DFT results

Calculations on AgTlSe (space group Pnma) with r2SCAN yield a volume of the conventional unit cell (12 atoms) of 297.2 Å³.
Calculations on Ir4Ru (space group I4/m) with r2SCAN yield a volume of the conventional unit cell (Z = 2) of 140.5 Å³.
Calculations on Ti2InC (space group P63/mmc) with r2SCAN yield a volume of the conventional unit cell (8 atoms) of 120.1 Å³ and a volume per atom of 15.01 Å³.
Calculations on Hf3TiO8 (space group I-42m) with SevenNet-l3i5 (machine-learned potential) yield a volume of the conventional unit cell (24 atoms) of 265.3 Å³.
With r2SCAN, we obtain for WNbZr7 (space group R3) a volume of the conventional unit cell (hexagonal axes) of 588.6 Å³ and a number of atoms in the cell of 27.
With r2SCAN+U, we obtain for Fe(SeO3)F (space group P21/c) a volume of the conventional unit cell of 310.3 Å³ and a number of formula units Z of 4.
With PBE, we obtain for Rh2ErSi (space group R-3m) a volume of the conventional unit cell (hexagonal axes) of 596.2 Å³, a number of formula units Z of 9 and a volume per atom of 16.56 Å³.
With r2SCAN, we obtain for LaSiO3 (space group P21/c) a volume of the conventional unit cell of 602.8 Å³ and a number of atoms in the cell of 40.
Calculations on Sn2Ta (space group Fddd) with PET-OMAD-S (machine-learned potential) yield a volume of the conventional unit cell (48 atoms) of 1047 Å³.
With PET-OMat-S+D3(BJ) (machine-learned potential), we obtain for CrIrK6F12 (space group R-3m) a volume of the conventional unit cell (hexagonal axes, Z = 3) of 1051 Å³.
With PBEsol, we obtain for TiSiC2 (space group P3m1) a volume of the conventional unit cell of 92.53 Å³ and a number of atoms in the cell of 8.
Calculations on BiAgCs2F6 (space group Fm-3m) with optB86b-vdW yield a volume of the conventional unit cell of 824.0 Å³ and a number of formula units Z of 4.
Calculations on Mg2Ca3Ge4 (space group C2/m) with r2SCAN yield a volume of the conventional unit cell of 418.9 Å³ and a number of formula units Z of 2.
Calculations on CaMnO3 (space group Cmcm) with r2SCAN yield a volume of the conventional unit cell of 204.8 Å³ and a number of formula units Z of 4.
With r2SCAN, we obtain for CaSr3B8O16 (space group P1) a volume of the conventional unit cell (28 atoms) of 276.1 Å³.
Calculations on Al3SbAs2 (space group P3m1) with PBEsol yield a volume of the conventional unit cell of 149.9 Å³, a number of formula units Z of 1 and a volume per atom of 24.98 Å³.
With PBE+D3(BJ), we obtain for CdBaF2Cl2 (space group R-3m) a volume of the conventional unit cell (hexagonal axes, 18 atoms) of 440.7 Å³.
With r2SCAN+rVV10, we obtain for LaAuSn (space group F-43m) a volume of the conventional unit cell (12 atoms) of 333.4 Å³.
Calculations on MoAs (space group P-6m2) with LDA yield a volume of the conventional unit cell (2 atoms) of 31.08 Å³.
With r2SCAN+U, we obtain for Ti4LaBa3O12 (space group Im-3m) a volume of the conventional unit cell (Z = 2) of 504.8 Å³ and a volume per atom of 12.62 Å³.
Calculations on Pd4La3P4 (space group Immm) with r2SCAN yield a volume of the conventional unit cell of 430.8 Å³ and a number of formula units Z of 2.
Calculations on InAlBaPo4 (space group I222) with LDA yield a volume of the conventional unit cell of 511.3 Å³ and a number of atoms in the cell of 14.
With PBE+D3(BJ), we obtain for Ga2TeSe (space group P-6m2) a volume of the conventional unit cell (8 atoms) of 217.8 Å³.
Calculations on Ne (space group Fm-3m) with r2SCAN+D4 yield a volume of the conventional unit cell (4 atoms) of 69.40 Å³.
With r2SCAN, we obtain for SrBa2O2 (space group Cmcm) a volume of the conventional unit cell (Z = 4) of 876.2 Å³.
With LDA, we obtain for CuS2 (space group Pnnm) a volume of the conventional unit cell of 92.30 Å³ and a number of atoms in the cell of 6.
With r2SCAN+rVV10, we obtain for InSbS (space group Pnma) a volume of the conventional unit cell of 330.7 Å³, a number of atoms in the cell of 12 and a volume per atom of 27.56 Å³.
Calculations on ZnY2GeO6 (space group R3) with SevenNet-0 (machine-learned potential) yield a volume of the conventional unit cell (hexagonal axes, Z = 3) of 358.3 Å³.
Calculations on GaIn2Al2As2Sb3 (space group Pm) with r2SCAN yield a volume of the conventional unit cell (20 atoms) of 575.6 Å³ and a volume per atom of 28.78 Å³.
Calculations on AlScYLaO6 (space group R3) with r2SCAN+rVV10 yield a volume of the conventional unit cell (hexagonal axes, Z = 3) of 369.5 Å³.
Calculations on Sn5Pd6 (space group C2/c) with r2SCAN yield a volume of the conventional unit cell of 855.8 Å³, a number of atoms in the cell of 44 and a volume per atom of 19.45 Å³.
Calculations on Sb2O3 (space group P31c) with r2SCAN yield a volume of the conventional unit cell of 321.1 Å³ and a number of atoms in the cell of 20.